At the DD-RSH-CAM level, aluminum substituting for beryllium in BeCdSn2As4 (beryllium cadmium tin arsenide) (I-4) (remark: further charges may be stable) shows a (+/0) thermodynamic transition level above the valence band edge of 0.86 eV and a (+/0) thermodynamic transition level below the conduction band edge of 0.00 eV.
At the DD-RSH-CAM level, aluminum substituting for titanium in RbTi2Br9 (rubidium titanium bromide) (P2/c) (remark: further charges may be stable) shows a (0/-) thermodynamic transition level above the valence band edge of 1.34 eV and a (0/-) thermodynamic transition level below the conduction band edge of 2.55 eV.
At the r²SCAN+rVV10 with HSE06 band edges level, aluminum substituting for germanium in MgCdGe2As4 (I-4) (Wyckoff site 2b, x = 0, y = 0, z = 0.5) shows a (0/-) thermodynamic transition level above the valence band edge of 0.02 eV and a (0/-) thermodynamic transition level below the conduction band edge of 1.09 eV.
According to HSE06, a pair made of oxygen substituting for sulfur and carbon substituting for sulfur in 2H-molybdenum(IV) sulfide (remark: C_S–O_S(0) has its parts in two layers; C_S–O_S(-1) has its parts in two layers) has a (0/-) thermodynamic transition level above the valence band edge of 0.66 eV and a (0/-) thermodynamic transition level below the conduction band edge of 0.77 eV.
At the r²SCAN with HSE06 band edges level, a hafnium self-interstitial in Ca6HfO8 (calcium hafnium oxide) (Fm-3m) (remark: further charges may be stable) shows a (4+/3+) thermodynamic transition level above the valence band edge of 3.99 eV, a (4+/3+) thermodynamic transition level below the conduction band edge of 1.86 eV, a (+/0) thermodynamic transition level above the valence band edge of 4.74 eV and a (+/0) thermodynamic transition level below the conduction band edge of 1.10 eV.
At the r²SCAN with HSE06 band edges level, Se on Zn's site in Zn5SeS4 (I-4m2) (site 4e at 0 0 0.2) shows a (2+/+) thermodynamic transition level above the valence band edge of 0.34 eV, a (2+/+) thermodynamic transition level below the conduction band edge of 2.71 eV, a (+/0) thermodynamic transition level above the valence band edge of 0.78 eV, a (+/0) thermodynamic transition level below the conduction band edge of 2.26 eV, a (0/-) thermodynamic transition level above the valence band edge of 2.10 eV and a (0/-) thermodynamic transition level below the conduction band edge of 0.94 eV.
At the HSE06 level, a germanium-site vacancy in GeTa2O6 (Cc) shows a (0/-) thermodynamic transition level above the valence band edge of 0.91 eV, a (0/-) thermodynamic transition level below the conduction band edge of 2.39 eV, a (-/2-) thermodynamic transition level above the valence band edge of 0.99 eV and a (-/2-) thermodynamic transition level below the conduction band edge of 2.31 eV.
According to HSE06, a silver-on-mercury antisite defect in AgHg2AlS4 (silver mercury aluminum sulfide) (I-42m) has a (0/-) thermodynamic transition level above the valence band edge of 0.38 eV and a (0/-) thermodynamic transition level below the conduction band edge of 1.19 eV.
At the r²SCAN with HSE06 band edges level, fluorine substituting for oxygen in eulytite-type BGO (remark: further charges may be stable) shows a (+/-) thermodynamic transition level above the valence band edge of 3.12 eV and a (+/-) thermodynamic transition level below the conduction band edge of 1.84 eV.
According to HSE06, an oxygen-site vacancy in BaGa4O7 (barium gallium oxide) (Pmn21) (Wyckoff site 4b, x = 0.13, y = 0.72, z = 0.86) (remark: further charges may be stable) has a (2+/0) thermodynamic transition level above the valence band edge of 2.79 eV and a (2+/0) thermodynamic transition level below the conduction band edge of 1.79 eV.
At the HSE06 level, lithium substituting for strontium in Sr3Al2As4 (strontium aluminum arsenide) (C2/c) (4e (0, 0.1, 0.25)) shows a (+/-) thermodynamic transition level above the valence band edge of 0.13 eV and a (+/-) thermodynamic transition level below the conduction band edge of 1.65 eV.
According to HSE06, Ag vacancy in Ag2ZnSiS4 (Pc) (site 2a at 0 0.15 0) has a (0/-) thermodynamic transition level above the valence band edge of 0.17 eV and a (0/-) thermodynamic transition level below the conduction band edge of 2.78 eV.
According to HSE06, an oxygen-site vacancy in CsScMo2O8 (cesium scandium double molybdate) (P-3m1) (crystallographic site 6i, (x, y, z) = (0.17, 0.83, 0.35)) (remark: further charges may be stable) has a (2+/+) thermodynamic transition level above the valence band edge of 2.92 eV, a (2+/+) thermodynamic transition level below the conduction band edge of 2.29 eV, a (+/0) thermodynamic transition level above the valence band edge of 4.32 eV and a (+/0) thermodynamic transition level below the conduction band edge of 0.88 eV.
According to r²SCAN with HSE06 band edges, a rubidium-site vacancy in RbGaCr2O8 (rubidium gallium chromium oxide) (C2/m) has a (2+/+) thermodynamic transition level above the valence band edge of 0.27 eV, a (2+/+) thermodynamic transition level below the conduction band edge of 3.49 eV, a (0/-) thermodynamic transition level above the valence band edge of 1.09 eV and a (0/-) thermodynamic transition level below the conduction band edge of 2.67 eV.
According to r²SCAN with HSE06 band edges, chlorine substituting for oxygen in ZnPt3O6 (zinc platinum oxide) (Cmmm) (4j site at (0, 0.15, 0.5)) (remark: further charges may be stable) has a (+/0) thermodynamic transition level above the valence band edge of 1.14 eV and a (+/0) thermodynamic transition level below the conduction band edge of 0.08 eV.
At the HSE06 level, nitrogen substituting for selenium in CuInZrSe3 (copper indium zirconium selenide) (Cmcm) (Wyckoff position 8f (0, 0.37, 0.05)) shows a (0/-) thermodynamic transition level above the valence band edge of 0.00 eV and a (0/-) thermodynamic transition level below the conduction band edge of 0.79 eV.